[HSE06 hybrid DFT] trigonal Hf2O [P-3m1, #164]: unit cell volume = 45.22 Å³, number of atoms in the cell = 3
[DFT (PBE)] cubic TaB [Fm-3m, #225]: volume of the conventional unit cell = 97.20 Å³, number of formula units Z = 4
[LAK] trigonal PtCu2Al3 [P-3m1, #164]: volume of the unit cell (6 atoms) = 82.09 Å³
[DFT (PBEsol)] orthorhombic In5GaAs4Sb2 [C222, #21]: cell volume (24 atoms) = 701.4 Å³
[r2SCAN+rVV10] monoclinic Cs6InO3 [C2/m, #12]: conventional cell volume = 2187 Å³, number of atoms in the cell = 40, volume per atom = 54.67 Å³
[r2SCAN+rVV10] triclinic La2CuIrO6 [P-1, #2]: unit cell volume = 122.5 Å³, number of formula units Z = 1
[BLYP] hexagonal NaScCdH6 [P-6, #174]: volume of the conventional unit cell (Z = 1) = 97.09 Å³
[HSE06 hybrid DFT] orthorhombic NaTaO3 [Pnma, #62]: cell volume = 235.0 Å³, number of formula units Z = 4
[r2SCAN+U] monoclinic BaMoF7 [P21/m, #11]: unit-cell volume = 258.1 Å³, number of formula units Z = 2
[DFT (PBE)] LaCuMo2O6 [P4/mmm]: volume of the conventional unit cell = 124.2 Å³, number of atoms in the cell = 10
[r2SCAN+rVV10] tetragonal NpOCl3 [P42/mnm, #136]: conventional cell volume = 510.6 Å³, number of formula units Z = 4, volume per atom = 25.53 Å³
[r2SCAN+rVV10] triclinic C16H15N3O2 [P-1, #2]: conventional cell volume = 632.2 Å³, number of formula units Z = 2
[revPBE+D3] tetragonal Cr5Ge3 [I4/mcm, #140]: conventional cell volume (Z = 4) = 392.3 Å³, volume per atom = 12.26 Å³
[DFT (PBE)] tetragonal MgCd2ZnTe4 [I-4, #82]: unit-cell volume (16 atoms) = 543.9 Å³, volume per atom = 33.99 Å³
[PET-OMat-S (machine-learned potential)] RhCo2NiAg2 [P1]: cell volume V = 166.1 Å³, number of formula units Z = 2
[PET-MAD-S 1.6 (machine-learned potential)] trigonal PbHgSTe [P3m1, #156]: unit cell volume = 140.4 Å³, number of atoms in the cell = 4